Simulation summary

## AsP3 (space group Pm, #6)
r²SCAN+rVV10 results
energy above the hull (EAH): 38 meV per atom
cohesive energy Ec: 3.39 eV atom⁻¹
D_calc: 3.30 g cm⁻³

## SrMnPuO6 (space group P-31c)
r2SCAN results
energy above the hull (EAH): 62 meV per atom
cohesive energy Ec: 5.43 eV atom⁻¹
D_calc: 6.24 g cm⁻³
E_form (SOC): -2.678 eV atom⁻¹